Simulation summary

spinel LiCr$_{2}$O$_{4}$ was studied in r²SCAN+U, where its convex hull distance ΔE$_{hull}$ equals 30 meV per atom, its DOS at the Fermi level equals 0.59 per eV per atom, its bare Sommerfeld coefficient equals 9.73 mJ/(mol K²) and its density equals 4.21 g cm⁻³.
monoclinic PtAg$_{2}$Au$_{6}$ in C2/m was studied in r2SCAN, where its convex hull distance ΔE$_{hull}$ equals 45 meV per atom, its cohesive energy (E$_{coh}$) equals 3.56 eV per atom, its DOS at the Fermi level equals 0.28 per eV per atom, its bare Sommerfeld coefficient equals 5.94 mJ/(mol K²), its density equals 16.94 g cm⁻³ and its heat of formation with spin-orbit effects included equals -0.003 eV per atom.